CuRh2La2 in C2/c by r2SCAN => occupation n_3d per Cu atom 9.7, occupied Cu 3d band center relative to the Fermi level -2.79 eV
Ta3ScPb4O13 in R3m by r2SCAN => occupation n_5d per Ta atom 2.3, occupied Ta 5d band center relative to the valence band maximum -3.72 eV, occupation n_2p per O atom 4.9, occupied O 2p band center relative to the valence band maximum -2.27 eV
In3La9C2 in P-3m1 by r2SCAN => occupation n_5d per La atom 2.1, occupied La 5d band center relative to the Fermi level -1.55 eV, occupation n_4f per La atom 0.1, occupied La 4f band center relative to the Fermi level -1.41 eV, occupation n_5s per In atom 1.2, occupied In 5s band center relative to the Fermi level -5.04 eV
C13H13BrN2O5 in P2_1 by r²SCAN+rVV10 => occupation n_2p per C atom 2.6, occupied C 2p band center relative to the valence band maximum -5.36 eV, occupation n_1s per H atom 0.6, occupied H 1s band center relative to the valence band maximum -6.01 eV, occupation n_2p per O atom 4.3, occupied O 2p band center relative to the valence band maximum -4.45 eV